Q: What does HSEsol give for CsRbS in P63/mmc?
A: The calculated E_gap is 2.85 eV.

Q: What does r2SCAN+rVV10 give for rhombohedral Ca3PN in R-3c?
A: The lowest optical phonon frequency at Γ is -11 cm-1 and the maximum phonon frequency ω_max at Γ (with NAC) is 502 cm-1.